Calculated properties

formula; space group; system; functional; result
ScGaAl2N4; #25; +4.5% isotropic strain within the (001) plane; r²SCAN; "largest Al–ligand distance in the first coordination shell 1.945 angstrom; out-of-plane strain ε⊥ for the (001) orientation -6.293 %"
Zr2Fe2Al; Immm; -; r²SCAN; largest Al–ligand distance in the first coordination shell 2.547 angstrom